We ran r2SCAN meta-GGA on v_Pr⁰ in praseodymium ruthenate (Pr₂Ru₂O₇) (Fd-3m, No. 227) (praseodymium-rich environment) and found that its unrelaxed E_form is 10.34 eV and its change in total magnetization ΔM (4f moments not counted) is 1 μB.

When Mg_Bi in Bi₁₀O₂₄Se₃ (C2, No. 5) (Wyckoff position 4c at (0.24, 0.5, 0.82), chemical potentials set by the host's decomposition phases) is calculated with r²SCAN with HSE06 band edges (remark: further charges may be stable), the formation energy (charge +2, Fermi level at VBM) is -1.01 eV, the formation energy (charge +1, Fermi level at VBM) is 0.12 eV and the formation energy (charge -1, Fermi level at VBM) is 2.46 eV.

We ran HSE06 hybrid DFT on a nearest-neighbor C_O–Ti_Ga pair in β-gallium sesquioxide (C2/m, No. 12) (remark: the host may rearrange around C_O(+2)) and found that its E_bind (C_O²⁺ + Ti_Ga⁺ ⇌ (C_O–Ti_Ga)³⁺, positive if bound) is -0.58 eV.

When LiBS₂O₈ (Pc, No. 7) is calculated with r2SCAN meta-GGA, the distance to the convex hull is 0.0 meV per atom, the cohesive energy of the solid is 4.81 eV/atom and the crystal density is 2.28 g/cm^3.

When BiNa₂IO₆ (P2₁/c, No. 14) is calculated with r²SCAN shifted to the HSE06 gap + SOC, the refractive index for 589 nm light polarised at an angle of 16° to the a-axis is 2.23, the refractive index at 589 nm at 51° to the c axis is 2.24 and the n_b(589 nm) is 2.26.

We ran r²SCAN + SOC on SnCdCa (P-62m, No. 189) (remark: The undoped crystal's own electrons and holes change the coefficient by 10 μV/K or more up to 10²⁰ per cm³ at 300 K, up to 10²⁰ at 600 K and up to 10²⁰ at 900 K, and the second set's often at heavier doping and lower temperature too. Those values, of which some even have their sign reversed, hang on the overlap, and on giving electrons and holes the same relaxation time. r2SCAN can close a real gap. HSE06 gives these bands no gap) and found that its σ/τ (undoped, 300 K) is 33 ×10¹⁸ per Ω m s, its σ/τ (undoped, 600 K) is 37 ×10¹⁸ per Ω m s and its σ/τ (undoped, 900 K) is 42 ×10¹⁸ per Ω m s.

When ZrTiTa2Si4Ge4 (Pmm2) is calculated with r2SCAN meta-GGA, the V/N is 16.6 Å³/atom.

We ran r²SCAN+rVV10 on TiSi₂ (010) [Cmcm] on Zn₂SnO₄ (100) [Imma] [spinel (110)] (remark: this method failed a lab check: work of separation) and found that its separation work is 2.24 J/m2.

When Au₅Pt (C2/m, No. 12) is calculated with r2SCAN meta-GGA, the elastic shear modulus is 23.7 GPa, the modulus of elasticity in tension is 68.0 GPa, the lateral contraction ratio ν is 0.43, the crystal density is 19.1 g/cm^3, the incompressibility K is 168 GPa and the universal anisotropic index is 1.7.

We ran r²SCAN+U on BiMnWO6 (Cc) and found that its isochoric specific heat capacity (298 K) is 0.319 kJ/(kg K).

When SnZnCu₂Se₃S (P1, No. 1) is calculated with r2SCAN meta-GGA, the stiffness matrix element C44 is 39.7 GPa, the stiffness matrix element C55 is 39.1 GPa, the stiffness matrix element C66 is 39.1 GPa, the stiffness matrix element C14 is 0.0 GPa, the stiffness matrix element C15 is 0.6 GPa and the stiffness matrix element C16 is -0.2 GPa.

When Zn₂ScY₃ (P4/mmm, No. 123) is calculated with r2SCAN meta-GGA, the magnetic moment at the Sc site is 0.76 μB.